First-principles data

crystal & symmetry & system & method & remark & result \\
\hline
cubic RbMgBO3 & P213 & - & r2SCAN meta-GGA & - & strongest infrared line 1336 cm-1; strongest infrared line's intensity 1697 km/mol; total infrared intensity 3006 km/mol; highest polar longitudinal frequency 1391 cm-1 \\
cubic barium indium osmium oxide Ba2InOsO6 & Fm-3m & - & r2SCAN meta-GGA & - & mean on site force constant (Ba) 102 N/m; mean on site force constant (In) 268 N/m; mean on site force constant (Os) 596 N/m; mean on site force constant (O) 170 N/m \\
trigonal magnesium lanthanum copper phosphide MgLaCuP2 & P3m1 & - & DFT (PBEsol) & - & elastic Debye temperature 374.9 K \\
monoclinic nickel palladium telluride NiPd2Te4 & C2/m & - & r2SCAN meta-GGA & - & elastic constant (C44) 17.4 GPa; elastic constant (C55) 24.6 GPa; elastic constant (C66) 35.6 GPa; elastic constant (C15) -3.6 GPa; elastic constant (C25) -5.3 GPa; elastic constant (C35) -3.6 GPa \\
triclinic barium titanium oxide Ba2Ti11O24 & P1 & - & r2SCAN meta-GGA & - & shear modulus 51.8 GPa; Young's modulus 137 GPa; Poisson ratio 0.32; density 4.37 g/cm³; hydrostatic bulk modulus 120 GPa; universal anisotropy index 1.9 \\
tetragonal thallium indium neptunium chloride TlInNpCl6 & P42nm & - & r2SCAN+U & - & magnetisation 0.11 T \\
tetragonal intermetallic Ti2Ni2Al & P4/mbm & - & EAM (force field) & - & volume 15.5 Å³/atom \\
rhombohedral intermetallic SrNi2Rh & R3m & - & r2SCAN meta-GGA & - & nearest neighbours (Ni–Ni) 2.42 Å; nearest neighbours (Ni–Rh) 2.43 Å; nearest neighbours (Sr–Ni) 2.85 Å \\
Rb2ZnSi2O6 & C2221 & - & HSE06 hybrid DFT & - & calculated least direct gap 5.93 eV; calculated band gap with spin-orbit coupling 5.89 eV \\
monoclinic rubidium yttrium plutonium sulfide Rb2Y2PuS6 & C2/m & - & r2SCAN+rVV10 & - & largest spin moment within a sphere 3.99 μB \\
trigonal iridium vanadium oxide IrV3O9 & P-31c & - & r2SCAN meta-GGA & - & density 3.52 g/cm³; energy above competing phases 22 meV/atom; cohesive energy 5.74 eV/atom \\
hexagonal Sc3Al3C2O5 & P63/mmc & - & r2SCAN meta-GGA & - & strongest Raman line 762 cm-1; strongest Raman line percent of area 58; strongest Raman line efficiency 1200 ×10⁻⁹ per cm per sr; total Raman efficiency 2100 ×10⁻⁹ per cm per sr; mean electronic permittivity 6.19 \\
hexagonal Zr4O2SbS & P-6m2 & +1.5% shear strain between [0001] and [1-100] & HSE06 hybrid DFT & - & density of states within about 0.2 eV of the Fermi level 0.366 states/eV per atom; energy relative to the unstrained cell 0.888 meV/atom; shear stress 1.198 GPa \\
KAgO2 & C2/m & - & vdW-DF2 & doubtful & hole mass (harmonic mean over directions) 2.022 m_e \\
cubic intermetallic Ac2TlIn & Fm-3m & - & r2SCAN meta-GGA & - & wavelength (dip in reflectance) 510 nm; reflectance (dip in reflectance) 63 % \\
Cd4ZnO5 & R3m & at 300 K & r2SCAN meta-GGA & - & lattice thermal conductivity (a) 7.7 W/(m K); lattice thermal conductivity (b) 7.7 W/(m K); lattice thermal conductivity (c) 4.7 W/(m K) \\